Calculated properties

According to r²SCAN, neutral v_Co (6-fold site) in Co5Se8 (I-4m2, tetragonal) (26-atom cell, Se-rich growth conditions) has a formation energy of 1.10 eV.

At the r²SCAN level, neutral v_Mn in MoCr2MnAl2 (P4mm, tetragonal) (Mn-rich growth conditions) shows a formation energy of 1.89 eV.

According to MACE-MPA-0 (machine-learned potential), neutral v_Rh in Ru2RhAl3 (P-3m1, trigonal) (36-site supercell, all Δμ = 0 relative to the elemental phases) has a formation energy of 2.71 eV.

At the MS-B86bl level, neutral v_Al (site 3 of 3) in LaY2Al9 (C2/m, monoclinic) (36-site supercell, all Δμ = 0 relative to the elemental phases) (remark: doubtful: it includes the strain energy of another functional's geometry) shows a formation energy of 1.31 eV.

At the HSE level, neutral Ti_Pd in Ti2PdN (R-3m, rhombohedral) (28-site supercell, all Δμ = 0 relative to the elemental phases) (remark: doubtful: it includes the strain energy of another functional's geometry) shows a formation energy of 0.82 eV.

According to r2SCAN+rVV10, neutral v_Cr in 2H-chromium disulfide (P6_3/mmc, hexagonal) (24-atom cell, Cr-rich growth conditions) (remark: doubtful: the cells may be in different spin or electronic states, so their differences needn't come from the stated change) has a formation energy of 4.53 eV.

At the HSE level, neutral v_Pd in MgPd2Cu (P4/mmm, tetragonal) (32-site supercell, all Δμ = 0 relative to the elemental phases) (remark: doubtful: it includes the strain energy of another functional's geometry) shows a formation energy of 1.72 eV.

At the DFT-LDA level, a neutral Li interstitial in Cs2LiBi (Cmcm) (32-atom cell, from the pure elements) (remark: doubtful: it includes the strain energy of another functional's geometry) shows a formation energy of 0.64 eV.

At the r²SCAN level, neutral v_W in W3Mo (P4/mmm, tetragonal) (2e site (0, 0.5, 0.5), under W-rich conditions) shows a formation energy of 3.49 eV.

According to SevenNet-l3i5 (machine-learned potential), neutral Te_Ge in CoGeTe (Pbca, orthorhombic) (24-site supercell, all Δμ = 0 relative to the elemental phases) has a formation energy of 0.40 eV.

At the r2SCAN+D3(BJ) level, neutral Ge_i in SnGeS2Se2 (P3m1, trigonal) (24-site supercell, all Δμ = 0 relative to the elemental phases) shows a formation energy of -0.16 eV.

At the r²SCAN level, neutral v_Mo in MoAl5 (P6_322, hexagonal) (Mo-rich growth conditions) shows a formation energy of 3.36 eV.

At the r2SCAN+SOC level, neutral v_Ti (site 4 of 4) in Ti9ZnIn2 (P4/mmm, tetragonal) (24-site supercell, all Δμ = 0 relative to the elemental phases) (remark: doubtful: it includes the strain energy of another functional's geometry) shows a formation energy of 2.09 eV.

At the r2SCAN+rVV10 level, neutral v_O in Rb2Pb2O3 (I2_13, cubic) (O-rich growth conditions) shows a formation energy of 3.71 eV.

According to r²SCAN, a neutral Sn vacancy in MgSnI4 (Imma) (Sn-rich) has a formation energy of 1.93 eV.

According to HSE, neutral Sn_i in Mg4SnSiO8 (P3m1, trigonal) (42-site supercell, all Δμ = 0 relative to the elemental phases) has a formation energy of 3.74 eV.

At the r2SCAN+rVV10 level, neutral v_Mo in molybdenum trioxide-II (P2_1/m, monoclinic) (Mo-rich growth conditions) shows a formation energy of 11.73 eV.

At the r²SCAN level, neutral v_Sr in SrZn11 (I4_1/amd, tetragonal) (Sr-rich growth conditions) shows a formation energy of 3.07 eV.

At the GGA-PBEsol level, neutral N_i in HfTa5W6 (C2/m, monoclinic) (24-site supercell, all Δμ = 0 relative to the elemental phases) shows a formation energy of -2.17 eV.

At the r²SCAN level, neutral v_Ge in HfGeTe (P4/nmm, tetragonal) (Ge-rich growth conditions) shows a formation energy of 1.79 eV.

According to r²SCAN, neutral v_Au in Ca2Ir3AuGe4 (P-4m2, tetragonal) (40-site supercell, all Δμ = 0 relative to the elemental phases) has a formation energy of -0.01 eV.

At the r²SCAN level, neutral Sb_Co in inverse Heusler Mn2CoSb (32-site supercell, all Δμ = 0 relative to the elemental phases) (remark: doubtful: the run may have ended in a false, metastable or unconverged electronic or spin state) shows a formation energy of 2.67 eV.

According to GGA-PBEsol, neutral v_B in Y2Pd6B (Fm-3m, cubic) (36-site supercell, all Δμ = 0 relative to the elemental phases) has a formation energy of -0.49 eV.

At the r²SCAN level, neutral v_N in Ti3SnN2 (P6_3/mmc, hexagonal) (N-rich growth conditions) shows a formation energy of 3.25 eV.

At the r²SCAN level, neutral v_Ba in BaB2S3O13 (Pnma, orthorhombic) (Ba-rich growth conditions) shows a formation energy of 13.08 eV.

At the PET-OMat-S (machine-learned potential) level, neutral Va_N (site 4 of 6) in Hf3Zr2VN6 (P4mm, tetragonal) (48-site supercell, all Δμ = 0 relative to the elemental phases) (remark: not the ground state) shows a formation energy of 3.27 eV.

According to PET-OMAD-S+D3(BJ) (machine-learned potential), neutral Hg_Mg in MgCd2HgTe4 (I-42m, tetragonal) (40-site supercell, all Δμ = 0 relative to the elemental phases) has a formation energy of 1.39 eV.

At the r2SCAN+rVV10 level, neutral v_Be in Cd3BeTe4 (I-42m, tetragonal) (Be-rich growth conditions) shows a formation energy of 2.42 eV.

According to HSE, neutral v_Ag in AgCu2SbS4 (I-42m, tetragonal) (32-site supercell, all Δμ = 0 relative to the elemental phases) (remark: doubtful: it includes the strain energy of another functional's geometry) has a formation energy of 1.19 eV.

According to MACE-MPA-0 (machine-learned potential), neutral v_Cu (site 1 of 2) in Ti2IrPtCu2Al2 (P-4m2, tetragonal) (32-site supercell, all Δμ = 0 relative to the elemental phases) (remark: doubtful: it relaxed to a cell whose proportions differ from the given one's by over 8%) has a formation energy of 0.25 eV.

At the DFT-LDA level, neutral Te_Cd (site 1 of 4) in Cd4Zn3SeTe6 (R3m, rhombohedral) (42-site supercell, all Δμ = 0 relative to the elemental phases) (remark: doubtful: it includes the strain energy of another functional's geometry) shows a formation energy of 2.20 eV.

According to r²SCAN, a neutral Y-on-Pt antisite (5-fold site) in Y2TiPt3Al4 (P-4m2) (30-atom cell, from the pure elements) has a formation energy of 4.83 eV.